Simulation summary

eulytite-type Bi4Ge3O12(100) with a body-centered tetragonal In(001) overlayer by r²SCAN+rVV10 (remark: this method failed a lab check: work of separation) -> interfacial work of separation 1.02 J/m²
In3AsSe6 [P-1], Se vacancy, site 2i at 0.26 0.95 0.09 by r²SCAN+rVV10 with HSE06 band edges (remark: further charges may be stable) -> E_ZPL (electron capture, initial charge +1) 1.06 eV, Franck–Condon shift for electron capture at charge +1 0.55 eV, mean phonon energy ħω for electron capture at q = +1 14 meV, lower-bound Huang-Rhys factor for capture of an electron by the defect with charge +1 40.2, classical barrier height E_b for radiationless electron capture at defect charge +1 0.12 eV, vertical emission energy for radiative electron capture by the +1 state 0.51 eV
AuC2GeMn4 [P-6m2] by r²SCAN+SOC -> orbital contribution to the Au magnetic moment with spins oriented along the c axis 0.029 μ_B, Au orbital moment for magnetization along the a axis 0.043 μ_B
a-Hf0.75Lu0.25O1.88 by r²SCAN+rVV10 (remark: a learned potential made the glass) -> isochoric specific heat capacity from harmonic phonons at 100 K 0.117 J/g·K, isochoric specific heat capacity from harmonic phonons at 150 K 0.171 J/g·K, isochoric specific heat capacity from harmonic phonons at 200 K 0.212 J/g·K, isochoric specific heat capacity from harmonic phonons at 250 K 0.244 J/g·K, isochoric specific heat capacity from harmonic phonons at 300 K 0.266 J/g·K, isochoric specific heat capacity from harmonic phonons at 400 K 0.295 J/g·K
Ba3GeO5 [I4/mcm] by r²SCANh -> E_f -2.74 eV atom⁻¹
BaCa4Se5 [C2/m], T = 600 K by r²SCAN+rVV10 -> median free path of the heat carriers 14 nm, median speed of heat-carrying phonons 2.3 km/s, median τ_ph (heat carriers) 5.7 ps
AuCaInY [P4mm] by r2SCAN meta-GGA -> interband part of Im ε(ω) at a photon energy of 0.5 eV 58, interband part of Im ε(ω) at a photon energy of 0.75 eV 52, interband part of Im ε(ω) at a photon energy of 1 eV 32, interband part of Im ε(ω) at a photon energy of 1.25 eV 18, interband part of Im ε(ω) at a photon energy of 1.5 eV 13, interband part of Im ε(ω) at a photon energy of 2 eV 13
CaS4Sc2 [Pnma], Cl atom occupying a S lattice site, 4c site at fractional coordinates (0.47, 0.25, 0.28), growth optimized for forming this defect by r²SCAN with HSE06 band edges -> defect formation energy of the +1 charge state for E_F at the valence band edge -1.42 eV, defect formation energy of the 0 charge state for E_F at the valence band edge 0.82 eV